Calculated properties

r2SCAN+rVV10 run on F4 Mg1 Zn1 [No. 12] finished: calculated band gap = 5.54 eV
r2SCAN-L run on Hf1 Ni1 P1 [No. 187] finished: calculated band gap = 0.00 eV
vdW-DF3-opt1 run on C1 O1 Se1 [No. 160] finished: calculated band gap = 3.72 eV
DD-r2SCANH run on O8 Sc4 Ti1 [No. 8] finished: calculated band gap = 5.88 eV
DFT-r2SCAN run on La1 Mg11 Ni1 [No. 12] finished: calculated band gap = 0.00 eV
DFT-HSE06 run on NaCr4Tc(CO)20(C2HNF2)3(CN)F2 [P1] finished: calculated band gap = 2.11 eV
DFT-HSE06 run on Br2 P1 Rh1 [No. 156] finished: calculated band gap = 1.92 eV
r2SCAN+rVV10 run on As [P21/c] (remark: doubtful: the gap is so narrow that the bands may be crossed or inverted) finished: calculated band gap = 0.02 eV; vs observed: As (grey amorphous): band gap = 1.2 eV (300 K)
DFT-HSE06 run on C16H18O8Zn [No. 5] finished: calculated band gap = 4.87 eV
DFT-r2SCAN run on Al7N2P2Sb3 [R3m] finished: calculated band gap = 0.00 eV
r2SCAN+rVV10 run on C6H14Cl3N2NaO8 [No. 2] finished: calculated band gap = 3.64 eV
DFT-HSE06 run on wurtzite cadmium selenide [No. 186], [1-100] axis strained uniaxially by +2% finished: calculated band gap = 1.51 eV; vs observed: unstrained CdSe (P63mc): band gap = 1.7 eV (300 K)